Within DFT-r2SCAN, tetragonal VCo$_2$Zn (P4/mmm, #123) is found to have a cell volume V (4 atoms) of 47.20 Å³ and a volume per atom of 11.80 Å³.
Within r2SCAN+rVV10, tetragonal Mn$_2$Be$_4$As$_2$Te$_3$ (I-4m2, #119) is found to have a cell volume V (Z = 2) of 445.1 Å³ and a volume per atom of 20.23 Å³.
Within r2SCAN+rVV10, monoclinic Si$_7$AsH$_7$ (Pm, #6) is found to have a cell volume V (Z = 1) of 222.4 Å³.
Within vdW-DF2, monoclinic Na$_4$Zr$_2$Se$_3$S$_3$ (Cm, #8) is found to have a cell volume V of 602.9 Å³ and a number of atoms in the cell of 24.